First-principles data

ideal β-cristobalite SiO2 by r2SCAN meta-GGA -> conventional cell volume 405.7 Å³, number of atoms in the cell 24
Ga7AlP2As6 (R3) by DFT (PBEsol) -> conventional cell volume (hexagonal axes) 969.8 Å³, number of formula units Z 3
C8H32N4O16P4 (I-4) by rVV10 -> conventional cell volume 1133 Å³, number of atoms in the cell 128
SrGa2Te4 (Cccm) by r2SCAN+rVV10 -> conventional cell volume (28 atoms) 918.7 Å³, volume per atom 32.81 Å³
TiRhGa (P6_3/mmc) by OFR2 -> conventional cell volume (Z = 2) 85.86 Å³
Co3Rh2NiAl6 (Immm) by DFT (PBEsol) -> conventional cell volume 288.7 Å³, number of atoms in the cell 24, volume per atom 12.03 Å³
In3AlPNSb2 (Pm) by DFT (PBEsol) -> conventional cell volume 196.5 Å³, number of formula units Z 1
Ba2SO (P4/mmm) by DFT (PBEsol) -> conventional cell volume (Z = 1) 108.7 Å³, volume per atom 27.17 Å³